DFT results

Calculations on LuOs$_{2}$Re$_{3}$Ta$_{4}$ [No. 166] with RPA on RPBE's orbitals, for r²SCAN's lowest face yield a surface energy γ (RPA) of 2.76 J m-2.